When holes in GaZn2AgSe4 (Pm) is calculated with r2SCAN + spin-orbit coupling (remark: The undoped crystal's own electrons and holes change the coefficient by 10 μV/K or more up to 10¹⁹ per cm³ at 300 K, up to 10²⁰ at 600 K and up to 10²⁰ at 900 K, and the second set's often at heavier doping and lower temperature too. Those values, of which some even have their sign reversed, hang on the gap, and on giving electrons and holes the same relaxation time. r2SCAN usually makes a gap too narrow. HSE06 gives these bands a gap of 0.53 eV), the absolute Seebeck coefficient S(T = 600 K) at doping level N = 1e+18 cm⁻³ is -52 μV/K, the absolute Seebeck coefficient S(T = 600 K) at doping level N = 1e+19 cm⁻³ is 21 μV/K, the absolute Seebeck coefficient S(T = 600 K) at doping level N = 1e+20 cm⁻³ is 172 μV/K and the absolute Seebeck coefficient S(T = 600 K) at doping level N = 1e+21 cm⁻³ is 66 μV/K. We ran GGA-PBEsol on Hg2Cd5STe6 (Cm) (ε_biax = -1.2% in the (001) plane) and found that its strain energy Es is 1.681 meV per atom and its half-trace of the in-plane stress tensor (compression negative) is -0.649 GPa. We ran r²SCAN on ScFe4Sn (F-43m) and found that its Bader volume averaged over Sc sites is 10.8 Å3, its Bader volume averaged over Fe sites is 14.2 Å3 and its Bader volume averaged over Sn sites is 21.8 Å3. We ran r²SCAN on La2SiO5 (C2/c) (evaluated at temperature T = 600 K) and found that its κ_lat (a axis) is 1.1 W m-1 K-1, its b-direction phonon thermal conductivity kph is 1.2 W m-1 K-1 and its lattice thermal conductivity along the c axis is 1.3 W m-1 K-1.